{"compound": "cubic MnFe4Ru", "space_group": "F-43m, no. 216", "system": "99Ru Mössbauer spectrum", "method": "r2SCAN", "isomer shift against Ru metal (Ru) [mm/s]": -0.24, "quadrupole coupling (Ru) [mm/s]": 0.00}
{"compound": "monoclinic Ba3YPtRuO9", "space_group": "C2/m, no. 12", "system": "99Ru Mössbauer spectrum", "method": "r2SCAN", "isomer shift against Ru metal (Ru) [mm/s]": 0.04, "quadrupole coupling (Ru) [mm/s]": -0.04, "field gradient Vzz (Ru) [×10²¹ V/m²]": -0.56, "field gradient's asymmetry (Ru)": 0.48}
{"compound": "SrRu2Al9", "space_group": "P6/mmm", "system": "99Ru Mössbauer spectrum", "method": "r2SCAN", "isomer shift against Ru metal (Ru) [mm/s]": -0.12, "quadrupole coupling (Ru) [mm/s]": 0.33, "field gradient Vzz (Ru) [×10²¹ V/m²]": 4.29, "field gradient's asymmetry (Ru)": 0.00}
{"compound": "tetragonal Ru2FeAl", "space_group": "P4/mmm, no. 123", "system": "99Ru Mössbauer spectrum", "method": "r2SCAN", "isomer shift against Ru metal (Ru) [mm/s]": -0.26}